Simulation summary

1. hexagonal BN(0001) covered by hexagonal CdS(11-20): r²SCAN+rVV10 work of separation 0.251 J/m², shortest distance across 3.28 Å, interface dipole 0.277 eV
2. MgZnSeS (space group P3m1): r2SCAN bulk over shear modulus 2.63, longitudinal sound speed 5.04 km/s, transverse sound speed 2.53 km/s, mean sound speed 2.84 km/s, Debye temperature 298 K, minimum lattice thermal conductivity 0.70 W/(m K)
3. rhombohedral LaGaO3 (space group R-3c, no. 167): r²SCAN shifted to the HSE06 gap refractive index at 589 nm (across c) 2.12, refractive index at 589 nm (along c) 2.07
4. BaCaMgAs2 (space group Cmc21), at 300 K: r²SCAN+rVV10 median free path (heat carriers) 31 nm, median speed (heat carriers) 2.2 km/s, median lifetime (heat carriers) 12 ps
5. MnVO4 (space group Cmcm, no. 63): r²SCAN+U+rVV10 energy of formation -2.16 eV/atom
6. Ti5VCo4 (space group P4/mmm, no. 123): r2SCAN permittivity at 633 nm (ε1) 10, permittivity at 633 nm (ε2) 21
7. VOF3 (space group P2_1/c, no. 14), p-type transport: r²SCAN with spin–orbit coupling (remark: The holes are so heavy that they may hop rather than move in bands, which the calculation assumes) Seebeck coefficient at 600 K (doping 1e+18 per cm³) 869 μV/K, Seebeck coefficient at 600 K (doping 1e+19 per cm³) 670 μV/K, Seebeck coefficient at 600 K (doping 1e+20 per cm³) 472 μV/K, Seebeck coefficient at 600 K (doping 1e+21 per cm³) 274 μV/K
8. CaLaMgNbO6 (space group Cm, no. 8): r2SCAN distance to the next valence band 0.03 eV
9. TiPdPt6 (space group P4/mmm, no. 123): r2SCAN states at the Fermi level per eV per atom of its element (Ti 3d) 0.39, states at the Fermi level per eV per atom of its element (Pd 4d) 0.62, states at the Fermi level per eV per atom of its element (Pt 5d) 0.94
10. ordered AlP0.5Sb0.5 (space group R3m, no. 160), biaxial ε_∥ = -1.2%, (0001) plane: WC calculated smallest direct gap 0.369 eV
11. BaMnSe2 (space group P2_1/c, no. 14): r²SCAN+rVV10 mean phonon frequency (Ba) 88 cm-1, mean phonon frequency (Mn) 158 cm-1, mean phonon frequency (Se) 125 cm-1
12. CuNiAsS2 (space group Cmc2_1, no. 36): r2SCAN permittivity at 633 nm (ε1) 2.8, permittivity at 633 nm (ε2) 16
13. LaAlSe2 (space group Pm): r2SCAN calculated band gap 0.48 eV
14. AgGaP2Se6 (space group P-31c), Ga vacancy, in the growth that favours it most: r²SCAN+rVV10 with HSE06 band edges (remark: further charges may be stable) formation energy with Fermi level at valence band top (charge -2) 2.21 eV
15. ordered Ge0.75Si0.25 (space group P-4m2, no. 115): HSE06 calculated band gap 0.91 eV
16. Zr5Sb3As (space group P6_3/mcm, no. 193): r2SCAN (remark: metallic, and in good metals electrons carry most of the heat) electronic thermal conductivity by Wiedemann Franz at 300 K 9.7 W/(m K), bulk over shear modulus 2.08, longitudinal sound speed 5.00 km/s, transverse sound speed 2.71 km/s, mean sound speed 3.02 km/s, Debye temperature 324 K, minimum lattice thermal conductivity 0.75 W/(m K)